{"compound": "CsMg2Zn2P3", "space_group": "P-4m2", "method": "DFT (r2SCAN)", "mean Bader charge (Cs) [e]": 0.79, "mean Bader charge (Mg) [e]": 1.63, "mean Bader charge (Zn) [e]": 0.49, "mean Bader charge (P) [e]": -1.68}
{"compound": "BiCu2GaSe4", "space_group": "I-42m", "method": "r2SCAN and r2SCAN+rVV10", "remark": "signs depend on the cell's orientation", "electrons' part of the Pockels coefficient (r41) [pm/V]": 1.65, "electrons' part of the Pockels coefficient (r63) [pm/V]": 1.45}
{"compound": "MnHfB2O6", "space_group": "R-3", "method": "r2SCAN+U", "largest atomic moment [μB]": 4.34, "magnetisation [T]": 0.00, "lead of parallel spins over the best other order [meV per magnetic atom]": -1}
{"compound": "Ga5NiDy", "space_group": "P4/mmm", "method": "DFT (r2SCAN)", "volume [Å³/atom]": 17}
{"compound": "Al3Co4W", "space_group": "I4/mmm", "method": "PBEsol+DMFT", "largest lasting moment of a d shell in the paramagnet [μB]": 0.398, "largest instantaneous moment of a d shell [μB]": 1.411, "mass enhancement of the quasiparticles": 1.716}
{"compound": "AsPoBr", "space_group": "P3m1", "method": "hybrid DFT (HSE06)", "calculated band gap [eV]": 0.5}
{"compound": "MgGeZn2S2O2", "space_group": "Pmm2", "method": "hybrid DFT (HSE06)", "density [g/cm³]": 3.599, "mean distance to the nearest neighbour [Å]": 2.115, "lattice constant a [Å]": 3.470, "lattice constant b [Å]": 7.827, "lattice constant c [Å]": 5.501, "mean distance from O to its 4 nearest neighbours [Å]": 2.082}
{"compound": "Cu2Ni4Sc", "space_group": "I4/mmm", "method": "DFT (r2SCAN)", "remark": "metallic, and in good metals electrons carry most of the heat", "bulk over shear modulus": 3.09, "longitudinal sound speed [km/s]": 5.53, "transverse sound speed [km/s]": 2.63, "mean sound speed [km/s]": 2.96, "Debye temperature [K]": 383, "minimum lattice thermal conductivity [W/(m K)]": 1.1}
{"compound": "WTi3C4", "space_group": "I4/mmm", "method": "DFT (r2SCAN)", "energy of formation [eV/atom]": -0.9}
{"compound": "FeMg14CaO16", "space_group": "Pmmm", "method": "r2SCAN+U", "shear modulus [GPa]": 122, "Young's modulus [GPa]": 291, "Poisson ratio": 0.20, "density [g/cm³]": 3.70, "hydrostatic bulk modulus [GPa]": 161, "universal anisotropy index": 0.10}
{"compound": "IrCo5", "space_group": "C2/m", "method": "DFT (r2SCAN)", "density [g/cm³]": 11.57, "cohesive energy [eV/atom]": 5.11, "states at Fermi level [per eV per atom]": 0.72}
{"compound": "Sc2Sr3Si3O12", "space_group": "Ia-3d", "method": "DFT (r2SCAN)", "energy of formation [eV/atom]": -3.4}
{"compound": "SnS2(0001) (P-3m1) on MgF2(110) (P4_2/mnm), fit 2", "method": "r2SCAN+rVV10", "work of separation [J/m²]": 0.232, "shortest distance across [Å]": 2.91, "interface dipole [eV]": -0.0826}
{"compound": "ZnNi8Zr3", "space_group": "R3m", "method": "DFT (r2SCAN)", "interband ε2 (3 eV)": 16, "interband ε2 (5 eV)": 8.9}
{"compound": "Zn2Pt2Mg", "space_group": "C2/m", "method": "DFT (r2SCAN)", "resistivity times mean free path along worst axis [×10⁻¹⁶ Ω m²]": 11.0}
{"compound": "V4MnO12", "space_group": "C2", "method": "r2SCAN+U", "remark": "without LO-TO splitting", "top optical phonon [cm-1]": 1055}
{"compound": "Ag2MgSnS4", "space_group": "I-4", "system": "S 2p core level, reference: 2H-TaS2, in space group 194", "method": "DFT (r2SCAN)", "binding energy from the valence band top [eV]": 161.18, "binding energy shift [eV]": 0.37, "initial state part of the shift [eV]": -0.22, "screening part of the shift [eV]": 0.59}
{"compound": "(011) AlBe2SbTe2 surface", "space_group": "Pmmm", "method": "r2SCAN+rVV10", "surface energy [J/m2]": 0.2}
{"compound": "VPdTe6", "space_group": "P-1", "method": "hybrid DFT (HSE06)", "calculated band gap [eV]": 0.0}
{"compound": "ordered CrSn0.5Ge0.5O4", "space_group": "C2/m", "method": "r2SCAN+U", "elastic constant (C46) [GPa]": 5.6}
{"compound": "Na2Pb3CeSe6", "space_group": "C2/m", "method": "hybrid DFT (HSE06)", "calculated least direct gap [eV]": 1.48, "calculated band gap with spin-orbit coupling [eV]": 1.19, "calculated least direct gap with spin-orbit coupling [eV]": 1.31}
{"compound": "Ba6SbP2I3", "space_group": "C2/m", "method": "r2SCAN+rVV10", "energy above hull [meV/atom]": 6, "cohesive energy [eV/atom]": 3.99, "density [g/cm³]": 4.61, "formation energy with spin-orbit coupling [eV/atom]": -1.685}
{"compound": "SnZnCs2Cl6", "space_group": "Fm-3m", "method": "r2SCAN+rVV10 shifted to the HSE06 gap", "onset of direct absorption at 10 per μm [eV]": 3.49, "direct absorption at 589 nm [per μm]": 0.00, "efficiency of an ideal solar cell 0.5 μm thick by direct absorption [%]": 0.9}
{"compound": "(10-10) AlNiPdHf surface", "space_group": "P6_3mc", "system": "10.8 Å thin film", "method": "DFT (r2SCAN)", "mean distance to the nearest neighbour [Å]": 2.502, "distance between the film's outermost nuclei [Å]": 9.552, "shortest distance between two atoms [Å]": 2.367}